{"formula": "TlPuO3(SeO3)", "sg": "P1, #1", "xc": "r²SCAN", "300 K effective density of valence-band states NV [cm⁻³]": 1.3e+20, "separation of the two highest valence bands in the VBM spin channel [eV]": 0.30, "energy distance to the opposite-spin VBM [eV]": 0.06}
{"formula": "ZrMoO4", "sg": "I4_1/amd, #141", "xc": "r2SCAN+U", "300 K effective density of valence-band states NV [cm⁻³]": 1.5e+20, "separation of the two highest valence bands in the VBM spin channel [eV]": 0.02, "energy distance to the opposite-spin VBM [eV]": 0.56}
{"formula": "La7Mo7O30", "sg": "R-3, #148", "xc": "r2SCAN+U", "300 K effective density of valence-band states NV [cm⁻³]": 6.5e+20, "separation of the two highest valence bands in the VBM spin channel [eV]": 0.25, "energy distance to the opposite-spin VBM [eV]": 1.76}
{"formula": "Co6OF11", "sg": "P1, #1", "xc": "r2SCAN+U", "300 K effective density of valence-band states NV [cm⁻³]": 1.3e+21, "separation of the two highest valence bands in the VBM spin channel [eV]": 0.04, "energy distance to the opposite-spin VBM [eV]": 0.08}